orthorhombic Sm(SeO3)Cl in Pnma, O_{i} by r²SCAN with HSE06 band edges (remark: further charges may be stable; 4f levels left out) → ε(-2/-1) − E_v 3.00 eV, E_c − ε(-2/-1) 3.04 eV
gamma-BiBO in P2_1/c, F_{O}, 4e (0.23, 0.58, 0.94) by r²SCAN with HSE06 band edges → 300 K emission peak width (FWHM) for capture of a VBM hole by the 0 charge state 0.69 eV
rhombohedral Mg4Rh3Ni in R-3m, neutral Va_{Rh} (8-fold site), 32-atom simulation cell, with respect to the elemental phases by r2SCAN meta-GGA → defect formation enthalpy ΔH_f 1.2 eV
Zn2Fe7O12 in C2/m by r²SCAN+U → incompressibility 191 GPa
Co(10-10)/1L-MoSSe (Se side down) junction by r²SCAN+rVV10 with HSE06 band edges (remark: this method failed a lab check: a barrier's change between two contacts, against spectra) → electron Schottky barrier 0.795 eV, hole Schottky barrier 1.152 eV
tetragonal Ag2BeSiS4 in I-4, Al_{Be} by r²SCAN with HSE06 band edges → ε(-1/+1) − E_v 3.04 eV, E_c − ε(-1/+1) 0.34 eV
orthorhombic Cu2NiO3 in Pmmn by r²SCAN+U → F_vib(50 K) 58 meV/atom, F_vib(100 K) 57 meV/atom, F_vib(200 K) 47 meV/atom, F_vib(298 K) 30 meV/atom, F_vib(600 K) -62 meV/atom, F_vib(1000 K) -240 meV/atom
tetragonal MoCu3Al2 in P4/mmm by r2SCAN meta-GGA → volume 13 Å³/atom